| Crystal | Space group | Case | Method | Remark | HSE06 hole injection barrier from InP at the lowest-energy surface [eV] | HSE06 limiting barrier height for carriers from InP [eV] |
|---|---|---|---|---|---|---|
| Cs2AgYF6(110) | Fm-3m, cubic | against: InP | band alignment (HSE06, as a correction to r2SCAN+rVV10) | about 1.4 eV less on a face of like energy | 1.39 | 1.39 |